Calculated properties

Q: What does PBE give for Na$_2$GeSnO$_4$ (space group P$\bar{6}$m2, no. 187)?
A: The cell volume V is 120.2 Å³ and the number of formula units Z is 1.

Q: What does PET-OMat-S (machine-learned potential) give for BaSeS (space group Cc, no. 9)?
A: The cell volume V is 391.0 Å³ and the number of atoms in the cell is 12.

Task: estimate the r2SCAN+rVV10 result for antiperovskite tetramanganese nitride (space group Pm$\bar{3}$m, no. 221).
Answer: cell volume V 62.39 Å³, number of atoms in the cell 5 and volume per atom 12.48 Å³

Task: estimate the MACE-MPA-0 (machine-learned potential) result for hafnium germanate (HfGeO$_4$) (space group Cmmm, no. 65).
Answer: cell volume V (12 atoms) 134.3 Å³ and volume per atom 11.20 Å³

Q: What does PBEsol give for K2GeF6 (space group Fm-3m)?
A: The cell volume V (Z = 4) is 555.9 Å³.

Q: What does WC give for cubic perovskite barium zirconate?
A: The cell volume V (Z = 1) is 72.98 Å³ and the volume per atom is 14.60 Å³.

Q: What does HSE06 give for AgCu$_2$AsTe$_4$ (space group I$\bar{4}$2m, no. 121)?
A: The cell volume V (Z = 2) is 451.3 Å³.

Task: estimate the PET-MAD-S 1.6 (machine-learned potential) result for ZrTi$_3$N$_4$H$_4$ (space group I4mm, no. 107).
Answer: cell volume V 244.4 Å³ and number of atoms in the cell 24

Task: estimate the r2SCAN result for Pb$_4$SnSe$_4$Te (space group Cm, no. 8).
Answer: cell volume V (Z = 2) 600.5 Å³

Task: estimate the revPBE+D3 result for terbium scandate (TbScO$_3$) (space group Pnma, no. 62).
Answer: cell volume V 246.6 Å³ and number of atoms in the cell 20

Q: What does r2SCAN give for the strontium lead hafnium oxide SrPbHf$_2$O$_6$ (space group Pmn2$_1$, no. 31)?
A: The cell volume V (Z = 2) is 276.2 Å³ and the volume per atom is 13.81 Å³.

Task: estimate the SCAN result for Sn$_2$Si$_2$CGe$_3$ (space group Pmm2, no. 25).
Answer: cell volume V 170.5 Å³, number of formula units Z 1 and volume per atom 21.31 Å³

Task: estimate the r2SCAN result for MgZrNiCu intermetallic (space group F$\bar{4}$3m, no. 216).
Answer: cell volume V 247.8 Å³ and number of atoms in the cell 16

Task: estimate the r2SCAN+rVV10 result for goslarite (ZnSO$_4$·7H$_2$O).
Answer: cell volume V 924.5 Å³ and number of atoms in the cell 108

Task: estimate the PBEsol result for the potassium tin arsenide KSnAs (space group P6$_3$mc, no. 186).
Answer: cell volume V 186.0 Å³ and number of formula units Z 2

Task: estimate the r2SCAN result for NbAu intermetallic (space group P4/nmm, no. 129).
Answer: cell volume V 71.08 Å³ and number of atoms in the cell 4